Calculated properties

Rh₃Tl₄ (R-3m, No. 166); mBEEF; conventional cell volume (hexagonal axes, 21 atoms): 409.9 Å³
ScPt₂Zn₃ (P6/mmm, No. 191); WC; conventional cell volume (Z = 1): 95.00 Å³
BaCaZn (I4mm, No. 107); PET-OMAD-S (machine-learned potential); conventional cell volume: 205.8 Å³; number of formula units Z: 2
A15 Cr₃Ga (Pm-3n, No. 223); optB86b-vdW; conventional cell volume: 94.80 Å³; number of atoms in the cell: 8
NaGaS2 (I4/mcm); PBEsol; conventional cell volume: 315.2 Å³; number of formula units Z: 4; volume per atom: 19.70 Å³
indium monoarsenide; HSE06; conventional cell volume: 228.0 Å³; number of formula units Z: 4; volume per atom: 28.50 Å³
Pb₃Si₅ (Pmm2, No. 25); r2SCAN; conventional cell volume (8 atoms): 214.0 Å³; volume per atom: 26.75 Å³
Sb₆WO₁₂ (R-3, No. 148); MS0; conventional cell volume (hexagonal axes): 942.7 Å³; number of formula units Z: 3; volume per atom: 16.54 Å³